Computed values

formula	symmetry	theory	conventional cell volume (10 atoms) [Å³]
InNa2SbIBr5	#1	DFT-r2SCAN	347.1